optB86b-vdW run on BeCu2SnS4 (I-42m) finished: unit cell volume = 294.9 Å³, number of atoms in the cell = 16
r²SCAN+U run on Ba3CaLa2Fe6O16 (P4mm, #99) finished: unit-cell volume = 365.7 Å³, number of atoms in the cell = 28
PBE+U run on KBe3NiF9 (P-6c2, #188) finished: unit-cell volume (Z = 2) = 371.3 Å³
PET-OMat-S (machine-learned potential) run on Y2O3 (P-4m2, #115) finished: unit cell volume (Z = 1) = 79.28 Å³
SevenNet-l3i5 (machine-learned potential) run on La3RhIn4 (Im-3m) finished: unit cell volume = 446.3 Å³, number of atoms in the cell = 16
r²SCAN+SOC run on LaIr2GeP (P4/nmm, #129) finished: cell volume V (Z = 2) = 176.5 Å³
DFT-PBEsol run on MnRhNiSn (F-43m, #216) finished: unit cell volume = 228.3 Å³, number of formula units Z = 4, volume per atom = 14.27 Å³
r²SCAN+D3(BJ) run on Zr4S4Se3Te (P3m1) finished: conventional cell volume = 296.4 Å³, number of formula units Z = 1
PET-MAD-S 1.6 (machine-learned potential) run on YScTi4Co2 (Pm) finished: cell volume (8 atoms) = 142.7 Å³
PET-OMat-S (machine-learned potential) run on BaZrPCl (R3m, #160) finished: cell volume V (hexagonal axes, Z = 3) = 309.7 Å³
r²SCAN+SOC run on ScZrZn4Ga2 (P-6m2, #187) finished: cell volume (Z = 1) = 133.4 Å³
DFT-PBEsol run on NiRu (P4/mmm, #123) finished: unit cell volume (Z = 1) = 23.82 Å³
PET-OMat-S+D3(BJ) (machine-learned potential) run on AgHgAlTe3 (Cm, #8) finished: volume of the conventional unit cell = 380.7 Å³, number of atoms in the cell = 12
DFT-PBEsol run on CaInVF6 (P312) finished: unit-cell volume (Z = 1) = 157.0 Å³
DFT-PBEsol run on RuPd3 (Pm-3m, #221) finished: conventional cell volume = 56.81 Å³, number of formula units Z = 1
DFT-r2SCAN run on Lu2Cu(SO4)2(TeO3)2 (P-1) finished: unit cell volume = 295.1 Å³, number of atoms in the cell = 21
DFT-r2SCAN run on Zn3N2 (C2/m, #12) finished: cell volume V (Z = 6) = 328.7 Å³, volume per atom = 10.96 Å³
DFT-PBEsol run on corundum V2O3 (R-3c) finished: cell volume V (hexagonal axes, 30 atoms) = 280.9 Å³, volume per atom = 9.363 Å³
AM05 run on IrSn8 (P-62m) finished: unit cell volume = 224.9 Å³, number of atoms in the cell = 9
AM05 run on Ni2CuAl (Pmmm, #47) finished: unit cell volume (4 atoms) = 44.82 Å³
DFT-r2SCAN run on TlSbF4 (C2, #5) finished: cell volume V (Z = 2) = 233.8 Å³
PET-OMat-S (machine-learned potential) run on MgCdZn2O4 (P3m1, #156) finished: cell volume (16 atoms) = 214.8 Å³
SevenNet-0 (machine-learned potential) run on Cs2RbRhO6 (Fm-3m, #225) finished: unit cell volume = 855.3 Å³, number of formula units Z = 4
SevenNet-0 (machine-learned potential) run on Mg3ZnSO3 (Amm2, #38) finished: conventional cell volume = 183.6 Å³, number of formula units Z = 2, volume per atom = 11.48 Å³
PET-OMat-S (machine-learned potential) run on zinc blende CdSe (F-43m, #216) finished: volume of the unit cell = 239.2 Å³, number of atoms in the cell = 8
r²SCAN+rVV10 run on Nb3TeCl7 (P3m1, #156) finished: unit cell volume = 272.8 Å³, number of atoms in the cell = 11
r²SCAN+rVV10 run on CsKI2Cl2 (I4mm, #107) finished: unit-cell volume (12 atoms) = 482.8 Å³
DFT-HSE06 run on Rb2Na2Mg3ZnAs4 (Fmm2, #42) finished: cell volume = 1280 Å³, number of atoms in the cell = 48, volume per atom = 26.66 Å³
DFT-PBEsol run on gamma TiAl finished: unit cell volume = 31.53 Å³, number of atoms in the cell = 2
DFT-HSE06 run on CsKAgAs (Ama2) finished: unit cell volume (Z = 4) = 552.5 Å³
TPSS run on Cu3AsSe4 (P-43m, #215) finished: unit cell volume = 176.0 Å³, number of atoms in the cell = 8, volume per atom = 22.00 Å³
r²SCAN+rVV10 run on La3Sb2Se (P-3m1, #164) finished: volume of the conventional unit cell (6 atoms) = 195.2 Å³